Calculated properties

r2SCAN predicts that FeNiSb4 (P21/c, No. 14) has a shear modulus of 53 GPa and a Young's modulus of 132 GPa.
r2SCAN gives In5IrY3 (P-62m, No. 189) a plasma frequency of 3.05 eV, a rms Fermi velocity of 5.30 ×10⁵ m/s, a resistivity times mean free path of 28.9 ×10⁻¹⁶ Ω m², a lowest plasma frequency of 2.79 eV, a highest plasma frequency of 3.17 eV and a resistivity times mean free path along best axis of 27.9 ×10⁻¹⁶ Ω m².
r²SCAN with HSE06 band edges gives the Ag vacancy (V_Ag) in silver fluorosulfonate (P21, No. 4) (site 2a at 0.21 0 0.19, in the growth that favours it most) (remark: further charges may be stable; Its formation energy is below zero at every Fermi level, so either the crystal takes up this defect in bulk, or a competing phase that would limit it isn't listed) a formation energy with Fermi level at valence band top (charge 0) of -0.41 eV and a formation energy with Fermi level at valence band top (charge -1) of 1.33 eV.
HSE06+SOC predicts that electrons in La3ONS2 (C2/m) has a Seebeck coefficient at 900 K (doping 1e+18 per cm³) of -683 μV/K, a Seebeck coefficient at 900 K (doping 1e+19 per cm³) of -485 μV/K, a Seebeck coefficient at 900 K (doping 1e+20 per cm³) of -290 μV/K and a Seebeck coefficient at 900 K (doping 1e+21 per cm³) of -121 μV/K.
HSE06 gives bismuth orthophosphate (I41/a, No. 88) a theoretical least direct gap of 5.07 eV and a theoretical band gap with spin-orbit coupling of 4.11 eV. Experiment gives BiPO4 (phase not stated) an optical gap of 4.2 eV (Tauc-type extrapolation, hydrothermal powder, UV-Vis diffuse reflectance).
r²SCAN+U+rVV10 predicts that Cl6InNa2V (P1, No. 1) has a quadrupole coupling size (V) of 8.75 MHz and a highest NQR line (V) of 1.85 MHz.
rVV10 predicts that C8H6F3NO (P-1, No. 2) (at 3 GPa) (remark: without LO-TO splitting) has a highest zone-center phonon of 3326 cm-1.
PBEsol gives Cu2NiSn4 (C2/m, No. 12) (+1% uniaxial strain along [001]) a lowest optical phonon at the zone centre (negative if imaginary) of 73.15 cm⁻¹.
r2SCAN predicts that Ga4MgY5 (P4/mmm, No. 123) has a unscreened plasma energy of free electrons of 3.14 eV, a least unscreened plasma energy over polarisations of 2.42 eV, a lowest plasmon of 13.35 eV, a plasmonic quality −ε1/ε2 at 633 nm of 0.13, a sunlight absorbed by an opaque piece of 39 % and a daylight through a 10 nm film of 17 %.
r2SCAN predicts that Ca2CuO2F2 (I4/mmm) (at 300 K) has a lattice thermal conductivity within one 100 nm grain (a) of 6.9 W/(m K), a lattice thermal conductivity within one 100 nm grain (b) of 6.9 W/(m K) and a lattice thermal conductivity within one 100 nm grain (c) of 4.2 W/(m K).
r2SCAN gives BeN2W (R3m, No. 160) a magnetic moment of 0.00 μB/atom.
r²SCAN+rVV10 and r²SCAN predicts that ordered Mg0.4Cd0.2Zn0.4Te (I-4m2, No. 119) (remark: signs depend on the cell's orientation) has a piezoelectric strain coefficient (d15) of -3.6 pC/N and a piezoelectric strain coefficient (d31) of -1.0 pC/N.
r²SCAN+rVV10 gives Cs4In3PuBr12 (Im-3m) a volume of 38.0 Å³/atom.
HSE06 gives ordered Rb0.75Li0.25BF4 (Pm, No. 6) a theoretical least direct gap of 9.74 eV.
r²SCAN shifted to the HSE06 gap gives CdCuH6Ir (C2, No. 5) a refractive index at long wavelengths of 2.43, an electronic permittivity of 5.92, a refractive index at 589 nm of 2.61, a birefringence at long wavelengths of 0.104, a birefringence at 589 nm of 0.130 and an onset of direct absorption at 1 per μm of 2.96 eV.
LDA predicts that BiNa2O6Ta (R3, No. 146) has a theoretical band gap of 1.39 eV.
r2SCAN gives NaO8Se2Tl3 (P-3m1, No. 164) an electrons per atom (filled shells, Tl 6s) of 1.9, a band centre from the valence band top (filled shells, Tl 6s) of -2.28 eV, an electrons per atom (filled shells, Tl 6p) of 0.5, a band centre from the valence band top (filled shells, Tl 6p) of -2.88 eV, an electrons per atom (filled shells, Se 4p) of 1.4 and a band centre from the valence band top (filled shells, Se 4p) of -5.56 eV.
r2SCAN gives BeMg2S4Zn (R3m, No. 160) a hole mass (harmonic mean over directions) of 0.669 m_e.
PET-OMat-S (machine-learned potential) gives GeInTe2 (R-3m, No. 166) (-0.5% uniaxial strain along [1-100]) (remark: without LO-TO splitting) a highest zone-center phonon of 154 cm-1.
HSE06+BSE gives Fe2ILiO6 (R3, No. 146) a binding energy of the lowest direct exciton of 0.536 eV, an energy of the lowest bright exciton of 2.627 eV and a refractive index at 589 nm with excitons of 2.810.
r2SCAN gives Cm3SbO7 (Cmcm, No. 63) a field gradient Vzz (Sb) of 13.5 ×10²¹ V/m², a field gradient's asymmetry (Sb) of 0.30, a quadrupole coupling size (Sb) of 178 MHz and a highest NQR line (Sb) of 52.4 MHz.
r2SCAN predicts that Al3La10Ru (P63/mmc, No. 194) has a states at the Fermi level per eV per atom of its element (La 5d) of 0.95, a states at the Fermi level per eV per atom of its element (La 4f) of 0.092, a states at the Fermi level per eV per atom of its element (Ru 4d) of 0.39 and a states at the Fermi level per eV per atom of its element (Al 3p) of 0.39.
r2SCAN gives N3NbRe4 (P-6m2, No. 187) a density of 16.20 g/cm³, an energy above competing phases of 66 meV/atom, a cohesive energy of 6.73 eV/atom and a states at Fermi level of 0.29 per eV per atom.
r2SCAN gives a chemically disordered alloy of CuAl(S1−xSex)2 (x = 0.75) (I-42d, No. 122) a mean nearest neighbour distances (Cu–S) of 2.30 Å, a mean nearest neighbour distances (Cu–Se) of 2.43 Å, a mean nearest neighbour distances (Al–S) of 2.29 Å and a mean nearest neighbour distances (Al–Se) of 2.40 Å.